Computed values

formula & symmetry & system & functional & remark & result \\
\hline
goethite (FeO(OH)) & - & - & r2SCAN+U & - & mean combined spin moment of each Fe atom and the polarization it induces 5 Bohr magnetons \\
MnWO4 & P2/c & (011) surface, ending in O over Mn, from the bulk band edges & hybrid DFT (HSE06) & - & surface EA 2.67 eV \\
barium tin oxide (Ba$_{3}$SnO$_{4}$) & Amm2 & - & hybrid DFT (HSE06) & doubtful: two programs disagree under PBEsol & cell parameter a 5.236 angstrom \\
cerium manganese germanide CeMn₂Ge₂ & No. 139 & - & DFT (r2SCAN) & - & volume scaling exponent of the magnetic moment 0.64; incompressibility K 73.6 GPa \\
Ca$_{2}$Mg$_{3}$Cu intermetallic & P6$_{3}$/mmc & - & DFT (r2SCAN) & - & calculated band gap 0.00 eV \\
Ag2MgTiSe4 & I-4 & - & r2SCAN+rVV10 & - & ΔH$_{f}$ -0.81 eV/atom \\
SbTe$_{5}$ & P2/m & - & DFT (r2SCAN) & - & avg. screening shift (Te 3d5/2) -0.10 eV \\
neptunium vanadium chloride (Np$_{2}$VCl$_{8}$) & C2/m & - & r2SCAN+U+rVV10 & - & total magnetic moment per atom 0.45 Bohr magnetons per atom \\